Calculations on InAlTeO6 (space group P-31c) with r²SCAN yield a highest phonon frequency of 786 cm-1, a highest longitudinal phonon frequency at gamma of 786 cm-1, a mean phonon frequency of 429 cm-1, a Debye temperature of the mean phonon frequency of 823 K, a widest phonon gap of 21 cm-1 and a zero point energy of 79.7 meV/atom. With r²SCAN, we obtain for MnNiP (space group P-62m) a highest phonon frequency of 411 cm-1, a mean phonon frequency of 229 cm-1, a Debye temperature of the mean phonon frequency of 438 K, a widest phonon gap of 16 cm-1, a zero point energy of 42.5 meV/atom and an isochoric specific heat at 298 K of 0.463 J/(g K). Calculations on LaAg3S3 (space group R-3) with r²SCAN yield a highest phonon frequency of 292 cm-1, a highest longitudinal phonon frequency at gamma of 289 cm-1, a mean phonon frequency of 136 cm-1, a Debye temperature of the mean phonon frequency of 260 K, a widest phonon gap of 33 cm-1 and a zero point energy of 25.2 meV/atom. Calculations on CsGdCdTe3 (space group Cmcm) with r²SCAN+rVV10 yield a highest phonon frequency of 170 cm-1, a highest longitudinal phonon frequency at gamma of 170 cm-1, a mean phonon frequency of 88 cm-1, a Debye temperature of the mean phonon frequency of 170 K, a widest phonon gap of 0 cm-1 and a zero point energy of 16.4 meV/atom.